DFT results

| Formula | Symmetry | Case | Theory | Result |
|---|---|---|---|---|
| AuCuLa2 | Amm2 | - | r²SCAN | electron occupation of the 5d subshell per gold atom 9.5; occupied Au 5d band center relative to the Fermi level -5.20 eV |
| Zn2Cu2Ca3P4 | P-3m1 | - | HSE06 with spin–orbit coupling | thermoelectric power of the undoped crystal at 600 K 253 uV/K; thermoelectric power of the undoped crystal at 900 K 168 uV/K |
| TeO3 | Pnma | T/K = 300 | r²SCAN | κ_ph ∥ a 42 W/(m K); b-direction phonon thermal conductivity k_ph 41 W/(m K); lattice part of the thermal conductivity along c 40 W/(m K) |
| Au2GdSi2 | P4/nmm | - | HISS | net magnetic moment μ 1.42 μB per atom |